{"formula": "Li2TeBr4I2", "sg": "I4/m, no. 87", "xc": "PBEsol", "cell volume (18 atoms) [Å³]": 630.6, "volume per atom [Å³]": 35.03}